First-principles data

formula; space group; method; remark; result
botallackite (copper oxychloride); -; r²SCAN+rVV10; -; "cell volume V 192.2 Å³; number of formula units Z 2"
Ru2NiAl3; P-3m1; HSE; -; "volume of the conventional unit cell 75.68 Å³; number of formula units Z 1"
BaSeI; Immm; r²SCAN; -; "unit-cell volume 499.8 Å³; number of atoms in the cell 12"
RbKMg2Bi2; P4mm; PET-OMAD-S (machine-learned potential); -; "unit cell volume 204.2 Å³; number of formula units Z 1; volume per atom 34.04 Å³"
Sr3CaZn4O8; Pm; r²SCAN; -; "unit cell volume 214.7 Å³; number of formula units Z 1"
cesium fluoride; P63/mmc; PET-OMat-S+D3(BJ) (machine-learned potential); -; "cell volume V 132.6 Å³; number of formula units Z 2; volume per atom 33.15 Å³"
Ta2Sb4O11; P-1; r²SCAN; -; "cell volume 502.5 Å³; number of atoms in the cell 34"
HfAuCu4; F-43m; r²SCAN+SOC; -; "unit-cell volume (Z = 4) 325.9 Å³; volume per atom 13.58 Å³"
Ba2IrPdO6; Fm-3m; vdW-DF; -; "unit cell volume 588.9 Å³; number of atoms in the cell 40"
Ti2PtAl3; P63/mmc; revTPSS; doubtful; conventional cell volume (Z = 2) 184.9 Å³
MgHg3SSe2Te; Cm; SevenNet-l3i5+D3(BJ) (machine-learned potential); -; "volume of the unit cell 464.9 Å³; number of atoms in the cell 16"
CsKCu2TeS; Pmmn; r²SCAN; -; "unit cell volume 410.6 Å³; number of atoms in the cell 12; volume per atom 34.22 Å³"
FeCoNi; I4mm; r²SCAN; -; volume of the unit cell (6 atoms) 66.51 Å³
fluorite titanium dioxide; Fm-3m; GGA-PBEsol; -; "unit cell volume 109.8 Å³; number of atoms in the cell 12"
LaMnBiO6; P312; GGA-PBEsol; not the ground state; cell volume V (9 atoms) 123.4 Å³
RbPaO3; Pm-3m; r²SCAN; -; "unit cell volume 84.15 Å³; number of atoms in the cell 5; volume per atom 16.83 Å³"
KNa3Cl4; Pm-3m; r²SCAN+rVV10; -; "unit cell volume 194.2 Å³; number of formula units Z 1; volume per atom 24.28 Å³"
GaAl3Sb2As2; Pmm2; r²SCAN+D4; -; "volume of the conventional unit cell 205.6 Å³; number of formula units Z 1"
Bi3Ta3Te4Se2; P3m1; PBE+D3(BJ); -; "unit-cell volume 327.2 Å³; number of atoms in the cell 12"
Mo2Ir3Ni3; P-6m2; GGA-PBEsol; -; "unit cell volume (Z = 1) 104.5 Å³; volume per atom 13.06 Å³"
MgSiTe3; C2/m; r²SCAN+rVV10; -; "unit cell volume 641.0 Å³; number of atoms in the cell 20"
TiHfZrTaSe8; Cm; rev-vdW-DF2; -; cell volume (24 atoms) 558.6 Å³
CaMgSe2; P4/mmm; DFT-LDA; -; "unit cell volume 88.97 Å³; number of atoms in the cell 4; volume per atom 22.24 Å³"
melilite-type strontium magnesium disilicate; -; r²SCAN; -; cell volume (Z = 2) 331.2 Å³
orthorhombic europium manganite; -; GGA-PBE; -; unit cell volume (20 atoms) 227.4 Å³
tin dioxide; Pbca; SevenNet-l3i5 (machine-learned potential); -; "volume of the conventional unit cell 274.9 Å³; number of formula units Z 8"
NpCuPO; P4/nmm; r²SCAN; -; "unit cell volume 117.9 Å³; number of atoms in the cell 8; volume per atom 14.74 Å³"
BaTiN2; P4/nmm; DFT-LDA; -; "unit-cell volume 121.9 Å³; number of atoms in the cell 8"
SrCu4P3; P4/mmm; r²SCAN; -; "volume of the conventional unit cell 122.7 Å³; number of atoms in the cell 8"
lanthanum silver oxysulfide; Cmme; GGA-PBEsol; -; "unit cell volume 302.6 Å³; number of atoms in the cell 16"
Ba2ZrTiO6; Pmm2; SevenNet-0+D3(BJ) (machine-learned potential); -; "unit cell volume 142.3 Å³; number of formula units Z 1; volume per atom 14.23 Å³"
bismuth monotelluride; Fm-3m; GGA-PBE; -; "conventional cell volume 275.3 Å³; number of formula units Z 4"